First-principles data

Crystal & Symmetry & Method & Result \\
\hline
Li$_2$H$_6$PtO$_6$ & P$\bar{3}$ & MACE-MPA-0+D3(BJ) (machine-learned potential) & unit cell volume (15 atoms) 111.6 Å³ \\
TiNi5Al4 & P4/mmm & vdW-DF3-opt2 & volume of the conventional unit cell 121.5 Å³; number of formula units Z 1 \\
Ga$_2$Al$_4$NiY & R$\bar{3}$m & r2SCAN+rVV10 & cell volume V (hexagonal axes) 442.5 Å³; number of atoms in the cell 24 \\
ScYN$_2$ & R$\bar{3}$m & PBE & volume of the conventional unit cell (hexagonal axes, Z = 3) 157.2 Å³ \\
Cs6Te2SeS & P3 & PBEsol & volume of the conventional unit cell 450.9 Å³; number of formula units Z 1; volume per atom 45.09 Å³ \\
GeBr$_2$ & P$\bar{3}$m1 & r2SCAN+D4 & unit cell volume (Z = 1) 88.89 Å³ \\
Fe$_2$SrO$_4$ & Pca2$_1$ & r2SCAN & cell volume V 803.6 Å³; number of atoms in the cell 56; volume per atom 14.35 Å³ \\
Au$_7$Mo & P$\bar{6}$m2 & HSE06 & cell volume 137.9 Å³; number of formula units Z 1 \\
Sr3Ca2YAlSn5O18 & P21/m & HSE06 & unit cell volume (Z = 2) 737.4 Å³ \\
PtLi$_2$ & P6/mmm & r2SCAN & cell volume V 39.96 Å³; number of atoms in the cell 3; volume per atom 13.32 Å³ \\
ZrPd & P4/nmm & r2SCAN & cell volume V 74.80 Å³; number of atoms in the cell 4; volume per atom 18.70 Å³ \\
Bi$_4$Pt$_3$La$_3$ & I$\bar{4}$3d & r2SCAN+rVV10 & volume of the conventional unit cell 1052 Å³; number of formula units Z 4; volume per atom 26.31 Å³ \\
Al$_2$In$_2$AsSb$_3$ & Amm2 & PBEsol & unit cell volume 483.0 Å³; number of atoms in the cell 16; volume per atom 30.19 Å³ \\
ZnNi$_8$ & I4/mmm & r2SCAN+rVV10 & unit cell volume 190.6 Å³; number of formula units Z 2 \\
RuSrTeO$_6$ & P312 & r2SCAN & unit cell volume (9 atoms) 127.5 Å³; volume per atom 14.17 Å³ \\
V$_2$NiSe$_4$ & C2/m & r2SCAN & cell volume V (14 atoms) 240.6 Å³; volume per atom 17.19 Å³ \\